First-principles data

When Se on Zn's site in ZnBe3Se4 (space group P-43m) is calculated with r2SCAN with HSE06 band edges (remark: further charges may be stable), the luminescence band width at 300 K for capture of a hole by the defect with charge -2 is 0.49 eV.
We ran r2SCAN+rVV10 on CsBeInI4 (space group P21/m) and found that its energy above hull (E_hull) is 4 meV atom⁻¹, its cohesive energy is 2.84 eV per atom, its mass density is 4.65 g/cm^3 and its E_form (SOC) is -0.946 eV per atom.
When Sr2NiZnN (space group P4/mmm, #123) is calculated with r2SCAN, the elastic stiffness constant C11 is 110 GPa, the elastic stiffness constant C12 is 19.1 GPa, the elastic stiffness constant C13 is 28.8 GPa, the elastic stiffness constant C33 is 203 GPa, the elastic stiffness constant C44 is 28.5 GPa and the elastic stiffness constant C66 is 13.8 GPa.
When NaPdInF6 (space group P-31c, #163) is calculated with r2SCAN, the magnitude of the In quadrupole coupling constant is 104 MHz, the frequency of the uppermost In NQR line is 17.3 MHz, the EFG tensor eigenvalue Vzz for F is -8.40 ×10²¹ V/m² and the EFG asymmetry parameter η at the F site is 0.51.
We ran r2SCAN+rVV10 and r2SCAN on K2Se3 (space group Cmc21) and found that its ⟨ħω_LO⟩ is 19 meV.
We ran HSE06 on Fr2AgAsCl6 (space group Fm-3m) (-1.2% biaxial strain in the (001) plane) and found that its theoretical min. direct gap is 3.220 eV.
We ran r2SCAN on Ba2Ag4In3Ga (space group P-4m2) and found that its hyperbolic spectral bandwidth Δ(ħω) is 0.00 eV and its average interband ε₂ between 800 and 2500 nm is 35.
We ran r2SCAN on CaMg2Al2N4 (space group Cm, #8) (600 K) and found that its lattice thermal conductivity κL is 6.3 W/(m·K), its κL (isotopically pure) is 6.4 W/(m·K), its lattice thermal conductivity κL for 100 nm grains is 5.0 W/(m·K), its phonon thermal diffusivity is 2.0 mm²/s, its isochoric heat capacity per unit volume is 3.13 MJ/(m³ K) and its heat-capacity-weighted relative anharmonic linewidth (% of phonon frequency) is 2.3.
When Pb substituting for Sn in Ag5Sn (space group R32) (25% Pb) is calculated with r2SCAN, the density of states within about 0.4 eV of the Fermi energy is 0.277 states/eV per atom.
We ran r2SCAN on La2RhIrGa (space group P4/nmm, #129) and found that its density of states at the Fermi level is 0.42 per eV per atom.
When Cs2PbF6 (space group P-3m1) is calculated with HSE06, the electron effective mass m* is 0.96 mₑ.
When La2Mo3S12 (space group P-421m, #113) is calculated with r2SCAN, the mass density is 2.86 g/cm^3, the energy above the convex hull of competing phases is 344 meV atom⁻¹ and the cohesive energy is 4.47 eV per atom.
When LaSn2NbO6 (space group R-3) is calculated with PBEsol, the theoretical min. direct gap is 2.371 eV.
We ran r2SCAN with HSE06 band edges on the LaSe/c-BN(110) interface (remark: this method failed its lab check) and found that its φBn is 2.08 eV and its φBp is 3.70 eV.
We ran r2SCAN+rVV10 on Rb2YbCdAs2 (space group P-4m2, #115) and found that its energy above hull (E_hull) is 0.0 meV atom⁻¹, its cohesive energy is 2.74 eV per atom, its mass density is 5.49 g/cm^3 and its E_form (SOC) is -0.847 eV per atom.
When Zr4Ni2In5 (space group P2/m, #10) is calculated with r2SCAN, the theoretical band gap Eg is 0.00 eV.